crystal; symmetry; functional; remark; result
In5S5Br; Pmn21; r²SCAN; -; "phonon cutoff frequency 332 1/cm; highest zone-centre LO frequency 332 1/cm; arithmetic mean of the phonon frequencies 159 1/cm; Debye temperature from the mean lattice vibrational frequency 304 K; largest phonon band gap 15 1/cm; zero-point vibrational energy (ZPVE) 29.5 meV per atom"
orthorhombic perovskite NdRhO3; -; r²SCAN; -; "phonon cutoff frequency 628 1/cm; highest zone-centre LO frequency 628 1/cm; arithmetic mean of the phonon frequencies 332 1/cm; Debye temperature from the mean lattice vibrational frequency 638 K; largest phonon band gap 0 1/cm; zero-point vibrational energy (ZPVE) 61.8 meV per atom"
LaYS3; Pnma; r²SCAN; -; "phonon cutoff frequency 333 1/cm; highest zone-centre LO frequency 333 1/cm; arithmetic mean of the phonon frequencies 184 1/cm; Debye temperature from the mean lattice vibrational frequency 352 K; largest phonon band gap 0 1/cm; zero-point vibrational energy (ZPVE) 34.2 meV per atom"
elpasolite Cs2NaBiF6; Fm-3m; r²SCAN; -; "phonon cutoff frequency 452 1/cm; arithmetic mean of the phonon frequencies 157 1/cm; Debye temperature from the mean lattice vibrational frequency 302 K; largest phonon band gap 46 1/cm; zero-point vibrational energy (ZPVE) 29.3 meV per atom; specific heat cv at 298 K 0.382 kJ/(kg K)"
τ-Ti3Ni20B6; -; r²SCAN; -; "phonon cutoff frequency 575 1/cm; arithmetic mean of the phonon frequencies 280 1/cm; Debye temperature from the mean lattice vibrational frequency 536 K; largest phonon band gap 143 1/cm; zero-point vibrational energy (ZPVE) 52.0 meV per atom; specific heat cv at 298 K 0.442 kJ/(kg K)"
CdBeTe2; I-42d; r²SCAN+rVV10; -; "phonon cutoff frequency 457 1/cm; arithmetic mean of the phonon frequencies 185 1/cm; Debye temperature from the mean lattice vibrational frequency 355 K; largest phonon band gap 225 1/cm; zero-point vibrational energy (ZPVE) 34.4 meV per atom; specific heat cv at 298 K 0.241 kJ/(kg K)"
C6H4Cl2N2Ni; Pnma; r²SCAN+rVV10; has imaginary modes; phonon cutoff frequency 3219 1/cm
γ0-Li2ZnSiO4; -; r²SCAN; -; "phonon cutoff frequency 1029 1/cm; highest zone-centre LO frequency 1029 1/cm; arithmetic mean of the phonon frequencies 449 1/cm; Debye temperature from the mean lattice vibrational frequency 862 K; largest phonon band gap 201 1/cm; zero-point vibrational energy (ZPVE) 83.6 meV per atom"